{"formula": "GaAlO3", "sg": "R32", "xc": "SevenNet-l3i5+D3(BJ) (machine-learned potential)", "unit cell volume (hexagonal axes) [Å³]": 276.5, "number of formula units Z": 6}